## LiAlAsCl₇ in P6₃mc, hexagonal
r²SCAN results
magnetic moment: 0.00 μB/formula unit

## Hg₂Nb₂O₇ in Fd-3m, cubic
PBEsol results
magnetic moment: 0.00 μB/formula unit